First-principles data

Calculations on cubic Sr4Zn6F19 (space group I23, cubic) with DFT (r2SCAN) yield a Vzz(Sr) of 0.34 ×10²¹ V/m², a quadrupole asymmetry parameter for strontium of 0.00, a magnitude of e²qQ/h at the Sr site of 2.51 MHz, a highest nuclear quadrupole resonance frequency of strontium of 0.419 MHz, a Vzz(Zn) of 3.55 ×10²¹ V/m² and a quadrupole asymmetry parameter for zinc of 0.58. Calculations on RbLiBaF4 (space group Cmcm) with DFT (r2SCAN) yield a Vzz(Rb) of 1.05 ×10²¹ V/m², a quadrupole asymmetry parameter for rubidium of 0.15, a magnitude of e²qQ/h at the Rb site of 3.38 MHz, a highest nuclear quadrupole resonance frequency of rubidium of 1.70 MHz, a Vzz(Li) of 0.121 ×10²¹ V/m² and a quadrupole asymmetry parameter for lithium of 0.23.